CrRh9W2 in P4/mmm; r2SCAN; log moment slope with log volume: 1.38; hydrostatic bulk modulus: 272 GPa